compound & symmetry & functional & result \\
\hline
NbBS & R-3m & r2SCAN+rVV10 & field gradient Vzz (Nb) -3.89 ×10²¹ V/m²; field gradient's asymmetry (Nb) 0.00; quadrupole coupling size (Nb) 30.1 MHz; highest NQR line (Nb) 5.02 MHz; field gradient Vzz (B) -0.26 ×10²¹ V/m²; field gradient's asymmetry (B) 0.00 \\
LiSiH$_6$I & No. 1 & r2SCAN+rVV10 & field gradient Vzz (Li) 0.13 ×10²¹ V/m²; field gradient's asymmetry (Li) 0.09; quadrupole coupling size (Li) 0.126 MHz; highest NQR line (Li) 0.063 MHz; field gradient Vzz (Si) 0.66 ×10²¹ V/m²; field gradient's asymmetry (Si) 0.97 \\
Ba$_4$Mg$_3$Ag & No. 123 & DFT-r2SCAN & field gradient Vzz (Ag) -2.74 ×10²¹ V/m²; field gradient's asymmetry (Ag) 0.00 \\
Pd$_7$InSn$_2$ & No. 139 & DFT-r2SCAN & field gradient Vzz (In) -1.93 ×10²¹ V/m²; field gradient's asymmetry (In) 0.00; quadrupole coupling size (In) 36.0 MHz; highest NQR line (In) 6.00 MHz; field gradient Vzz (Sn) -7.58 ×10²¹ V/m²; field gradient's asymmetry (Sn) 0.00 \\
Sr$_2$RhIr & No. 8 & r2SCAN+rVV10 & field gradient Vzz (Rh) 3.83 ×10²¹ V/m²; field gradient's asymmetry (Rh) 0.86 \\
V$_3$Ir$_2$Ga$_3$ & No. 189 & DFT-r2SCAN & field gradient Vzz (V) 6.12 ×10²¹ V/m²; field gradient's asymmetry (V) 0.41; quadrupole coupling size (V) 7.70 MHz; highest NQR line (V) 1.62 MHz; field gradient Vzz (Ga) -8.13 ×10²¹ V/m²; field gradient's asymmetry (Ga) 0.38 \\
Ca$_6$Zn$_5$Al & No. 65 & DFT-r2SCAN & field gradient Vzz (Al) -0.25 ×10²¹ V/m²; field gradient's asymmetry (Al) 0.58; quadrupole coupling size (Al) 0.879 MHz; highest NQR line (Al) 0.249 MHz \\
Sc$_4$SnO & No. 15 & DFT-r2SCAN & field gradient Vzz (Sn) 24.0 ×10²¹ V/m²; field gradient's asymmetry (Sn) 0.22; field gradient Vzz (O) -0.65 ×10²¹ V/m²; field gradient's asymmetry (O) 0.79; quadrupole coupling size (O) 0.401 MHz; highest NQR line (O) 0.110 MHz \\